Computed values

formula	symmetry	theory	result
Ca₅MgTe₅S	Cm	PBEsol	unit cell volume 693.9 Å³; number of formula units Z 2
TiCr3Al2	P4/mmm	PET-OMat-S (machine-learned potential)	unit cell volume (6 atoms) 85.51 Å³
Zr₂Ti₂CN₃	R-3m	r2SCAN	unit cell volume (hexagonal axes, Z = 3) 264.1 Å³; volume per atom 11.00 Å³
Ni₆SiSb	P4/mmm	PET-OMat-S (machine-learned potential)	unit cell volume (8 atoms) 94.44 Å³; volume per atom 11.81 Å³
Sc2Os3Al	P63/mmc	r2SCAN	unit cell volume (Z = 2) 197.6 Å³
Cd₂BiAsS₆	P-31c	PBE	unit cell volume 514.6 Å³; number of atoms in the cell 20
EuYbPd₂Pb₄	Amm2	r2SCAN	unit cell volume (Z = 2) 405.3 Å³; volume per atom 25.33 Å³
HgCdSeTe	R3m	PBE	unit cell volume (hexagonal axes) 405.1 Å³; number of atoms in the cell 12; volume per atom 33.76 Å³
Co₂P₂O₇	P2₁/c	r²SCAN+U	unit cell volume (22 atoms) 236.9 Å³
SiGe	P2₁	MACE-MPA-0 (machine-learned potential)	unit cell volume 240.7 Å³; number of formula units Z 6
Sr₂RuTaO₆	P4/mmm	SevenNet-l3i5 (machine-learned potential)	unit cell volume (10 atoms) 131.0 Å³; volume per atom 13.10 Å³
body-centered cubic W	-	r2SCAN	unit cell volume (2 atoms) 31.83 Å³; volume per atom 15.91 Å³